Computed values

compound & space group & theory & cell volume (12 atoms) [Å³] & volume per atom [Å³] \\
\hline
orthorhombic ScZr₃MoTc₇ & No. 25 & r2SCAN & 197.3 & 16.44 \\